Simulation summary

When Sn7C in Pmm2 is calculated with r2SCAN, the lowest zone-center optical phonon frequency (negative if imaginary) is 37.28 cm-1.

We ran PBEsol on Cu2Ag2SnSb in P4mm and found that its lowest zone-center optical phonon frequency (negative if imaginary) is 62.56 cm-1.

We ran r2SCAN on MgCu2GeSe3Te in Cm and found that its lowest zone-center optical phonon frequency (negative if imaginary) is 55.99 cm-1.

When TaVGa in Imma (-0.5% biaxial strain in the (100) plane) is calculated with r2SCAN, the lowest zone-center optical phonon frequency (negative if imaginary) is 114.9 cm-1.

When In4N2PSb in P3m1 (-3% biaxial strain in the (0001) plane, other dimensions held) is calculated with GAM, the lowest zone-center optical phonon frequency (negative if imaginary) is 28.77 cm-1.

When W4SeTe7 in Cm (+1.6% uniaxial strain along [001]) is calculated with rVV10, the lowest zone-center optical phonon frequency (negative if imaginary) is 20.35 cm-1.

We ran CHGNet 0.3.0 (machine-learned potential) on InGaPAs in R3m (-4.5% biaxial strain in the (0001) plane) and found that its lowest zone-center optical phonon frequency (negative if imaginary) is 15.01 cm-1.

When CdSnS2 in P4/mmm (on the lattice of CdPbS2) is calculated with SevenNet-0 (machine-learned potential), the lowest zone-center optical phonon frequency (negative if imaginary) is -107.7 cm-1.

When GeO2 in I4/m is calculated with PBEsol, the lowest zone-center optical phonon frequency (negative if imaginary) is 136.5 cm-1.

When Rb3AuBr2 in Immm is calculated with r2SCAN, the lowest zone-center optical phonon frequency (negative if imaginary) is 35.46 cm-1.

We ran HSE06 on Hf2S in P63/mmc (+2.4% biaxial strain in the (10-10) plane, other dimensions held) and found that its lowest zone-center optical phonon frequency (negative if imaginary) is 72.46 cm-1.

We ran PBEsol on La3PS2 in Immm and found that its lowest zone-center optical phonon frequency (negative if imaginary) is 95.80 cm-1.

When MgZn5Se4Te2 in P31m is calculated with r2SCAN, the lowest zone-center optical phonon frequency (negative if imaginary) is 50.56 cm-1, the average lattice thermal conductivity at 300 K is 9.688 W m-1 K-1, the phonon thermal conductivity perpendicular to the c-axis at 300 K is 9.804 W m-1 K-1, the c-axis component of the lattice thermal conductivity tensor at 300 K is 9.455 W m-1 K-1 and the mean κ_lat of the monoisotopic crystal at T = 300 K is 10.05 W m-1 K-1.

We ran HSE06 on ZrNiAs in P63/mmc and found that its lowest zone-center optical phonon frequency (negative if imaginary) is 90.69 cm-1.

When PbSnSSe in P2/m (+1.6% biaxial strain in the (010) plane) is calculated with LDA, the lowest zone-center optical phonon frequency (negative if imaginary) is -69.73 cm-1.

We ran PBEsol on InB3Sb2As2 in Cm (remark: doubtful: differences from other cells or methods may come from unequal k-meshes, smearings or other settings) and found that its lowest zone-center optical phonon frequency (negative if imaginary) is 48.82 cm-1.